Formula	Symmetry	System	Theory	Remark	Result
Pd₂RuO₆	P4₂/mnm	-	DFT-r2SCAN	-	average spin moment per Ru atom including induced moments 1.92 Bohr magnetons
La₅Mo₂O₁₂	P1	temp. 600 K	r2SCAN+U	-	heat-carrier mean free path (median) 20 nm; median vg of heat-carrying phonons 2.8 km/s; median lifetime of heat-carrying phonons 5.9 ps
Cs₂ThPu₃O₁₂	C2/m	-	DFT-r2SCAN	-	me* 4.60 m0
LaPS₄	I4₁/acd	N at the S position (N_{S}), Wyckoff site 32g, x = 0.07, y = 0.0, z = 0.84, growth conditions minimizing the defect's E_form	r2SCAN+rVV10 with HSE06 band edges	-	formation energy with the Fermi level at midgap 1.52 eV
film of Ti₅Al₂C₃(0001) on YCu₅(101̄0)	-	-	r2SCAN+rVV10	-	work of separation W_sep 3.55 J/m^2; closest atomic contact across the interface 2.29 angstrom; Φ(Ti₅Al₂C₃) − Φ(YCu₅) 0.47 eV
TiV₄Fe	C2/m	-	DFT-r2SCAN	-	Ti-site Vzz 1.52 ×10²¹ V/m²; ηQ(Ti) 0.99; magnitude of e²qQ/h at the Ti site 9.10 MHz; max. NQR freq. (Ti) 1.74 MHz; Fe-site Vzz -1.65 ×10²¹ V/m²; ηQ(Fe) 0.25
Ba₈RhAg₆	R3̄	-	DFT-r2SCAN	-	formation energy from the elements -0.20 eV atom⁻¹
Y₄Sc₃GaO₁₂	P1̄	-	MACE-MPA-0 (machine-learned potential)	without LO-TO splitting	highest optical phonon frequency at Γ 645 cm⁻¹
CeAc4N5	I4	-	DFT-r2SCAN	-	magnetization M 0.00 Bohr magnetons per atom
HfTaOx glass (Hf:Ta = 62:38)	-	-	r2SCAN+rVV10	a learned potential made the glass	isochoric specific heat capacity from harmonic phonons at 100 K 0.119 J/g·K; isochoric specific heat capacity from harmonic phonons at 150 K 0.175 J/g·K; isochoric specific heat capacity from harmonic phonons at 200 K 0.219 J/g·K; isochoric specific heat capacity from harmonic phonons at 250 K 0.252 J/g·K; isochoric specific heat capacity from harmonic phonons at 300 K 0.277 J/g·K; isochoric specific heat capacity from harmonic phonons at 400 K 0.310 J/g·K
FeNi₅As	P4/mmm	at a pressure of 7.5 GPa	DFT-PBEsol	-	relative volume change -3.478 %
Ba₂YbBiO₆	R3̄	-	DFT-r2SCAN	-	V/N 15.6 Å³ per atom
Fm-3m ZrN(100) on Fm-3m BaS(100)	-	-	r2SCAN+rVV10	this method failed a lab check: work of separation	work of separation W_sep 0.740 J/m^2
ordered PbAs₀.₂₅P₀.₇₅	R3̄	-	perturbation theory (r2SCAN)	-	high-frequency dielectric constant ε∞ used in the AMSET calculation 11.0
Rb₂CeNpO₆	Fm3̄m	-	DFT-r2SCAN	-	magnitude of the Np spin magnetic moment with spin-orbit coupling 0.96 Bohr magnetons
Zr₄SiC₂P	P6̄m2	-	DFT-r2SCAN	-	Re(ε) at 633 nm -3.2; imaginary relative permittivity (2nk) at 633 nm 19
ZrTa₂Ir₂Ga₂	R3̄m	(101̄1) facet, t_film = 11.1 Å	DFT-PBEsol	-	WF 4.67 eV
interface between copper(001) and α-silicon nitride-structured silicon nitride (0001)	-	-	r2SCAN+rVV10 with HSE06 band edges	-	electron Schottky barrier 3.94 eV
CoMn₂Fe₃(PO₄)₆	P1	-	r2SCAN+U	-	formation energy from the elements -2.15 eV atom⁻¹
LaCuGa2Si	Imm2	-	DFT-r2SCAN	-	V/N 18.5 Å³ per atom
CoPd	Cmmm	-	DFT-r2SCAN	-	lightness (L*) 83; colour parameter a* 0.00; colour coordinate b* 2; CIELAB chroma C* 2
ordered Mg₀.₂₅Zn₀.₅Cd₀.₂₅Te	Pm	-	DFT-PBEsol	without LO-TO splitting	highest optical phonon frequency at Γ 259 cm⁻¹
ScPd₂Au	Pmmn	-	DFT-r2SCAN	-	magnitude of e²qQ/h at the Pd site 49.8 MHz; max. NQR freq. (Pd) 14.8 MHz
Fr₂PdH₆	Fm3̄m	-	PET-MAD-S 1.6 (machine-learned potential)	-	formation energy from the elements -0.23 eV atom⁻¹